Calculated properties

## As2 B2 In2 P1 Sb1 [C2]
PET-OMAD-S (machine-learned potential) results
cell volume (Z = 2): 320.9 Å³

## Bi1 In1 Se2 Te1 [R-3m]
rev-vdW-DF2 results
cell volume (hexagonal axes, Z = 6): 874.0 Å³

## minyulite (KAl$_{2}$(PO$_{4}$)$_{2}$F·4H$_{2}$O)
HSE06+D3 results
cell volume: 490.4 Å³
number of formula units Z: 2

## Si2 V1 [I4/mmm]
MACE-MPA-0 (machine-learned potential) results
cell volume: 76.05 Å³
number of formula units Z: 2

## In3 P1 S2 [P3m1]
r2SCAN+rVV10 results
cell volume: 156.4 Å³
number of formula units Z: 1
volume per atom: 26.07 Å³

## Ba2 Cu6 In1 [P-3m1]
HSE06 results
cell volume: 191.0 Å³
number of formula units Z: 1

## Ge1 In1 O7 Sc1 Si1 [P1]
PBE results
cell volume (11 atoms): 138.8 Å³

## Hg1 Te2 Zn1 [Pmn2$_{1}$]
Stillinger-Weber (force field) results
cell volume: 247.3 Å³
number of atoms in the cell: 8
volume per atom: 30.91 Å³

## As1 Bi1 In3 P1 [Pm]
PBE results
cell volume: 381.0 Å³
number of atoms in the cell: 12

## Au3 Ca6 Cu1 Pd2 [Cmmm]
LDA results
cell volume: 504.6 Å³
number of formula units Z: 2

## Np3 Rb3 S8 V1 [R-3m]
r2SCAN+rVV10 results
cell volume (hexagonal axes, Z = 3): 1263 Å³
volume per atom: 28.06 Å³

## Cu2 Te2 Tl1 [I4/mmm]
HSEsol results
cell volume: 237.5 Å³
number of formula units Z: 2

## Fe2 Si2 Y1 [Fmmm]
r2SCAN results
cell volume: 294.8 Å³
number of atoms in the cell: 20
volume per atom: 14.74 Å³

## Ba2ErSbO6 [Fm-3m]
PBEsol results
cell volume (40 atoms): 588.3 Å³

## As4 C1 Zr4 [I4/mmm]
PBEsol results
cell volume (Z = 2): 464.0 Å³

## Mg1 Se4 Sn1 Zn1 [Ama2]
PET-OMAD-S+D3(BJ) (machine-learned potential) results
cell volume: 695.9 Å³
number of formula units Z: 4
volume per atom: 24.85 Å³